ScAgSe2 (R3m), +1.5% uniaxial strain along [0001] by MS-B86bl -> cell volume per atom 24 Å³ per atom
CaNiRuGa₂ intermetallic (I4̄m2) by r²SCAN -> elastic tensor component C11 145 GPa, elastic tensor component C12 61.8 GPa, elastic tensor component C13 69.8 GPa, elastic tensor component C33 134 GPa, elastic tensor component C44 39.4 GPa, elastic tensor component C66 54.5 GPa
Sr3CdBr8 (C222) by r2SCAN+rVV10 -> cell volume per atom 38 Å³ per atom
zircon-type lutetium orthovanadate (I4₁/amd), magnesium substitutional on lutetium (Mg_Lu) by r2SCAN with HSE06 band edges (remark: further charges may be stable) -> ZPL position for electron capture by a center of charge 0 3.52 eV, Franck–Condon shift for electron capture at charge 0 0.72 eV, average phonon energy for electron capture in charge state 0 68 meV, classical barrier for nonradiative electron capture in the 0 charge state 2.75 eV, peak photon energy emitted if electron capture by the 0 charge state is radiative 2.81 eV